DFT-r2SCAN gives Ti3Nb2V2N7 in R3m (pressurized to 10 GPa) a lattice parameter a of 2.967 Å, a lattice parameter c of 51.42 Å, a D_calc of 6.725 g/cc, a mean distance to the closest neighbouring atom of 2.086 Å, a shortest Nb nearest-neighbour distance of 2.175 Å and a longest Nb–neighbour distance in the first coordination sphere of 2.192 Å. r²SCAN+rVV10 gives KIrP in P4/nmm a ρλ product along the least favorable axis of 251 ×10⁻¹⁶ Ω m².